{"compound": "ZnLiGe2N4", "space_group": "I-4, #82", "method": "G0W0@r2SCAN", "narrowing of the bands at the Fermi level by G0W0 from r2SCAN [%]": 2, "occupied bandwidth by G0W0 from r2SCAN [eV]": 9.14, "quasiparticle weight Z at the Fermi level by G0W0 from r2SCAN": 0.53}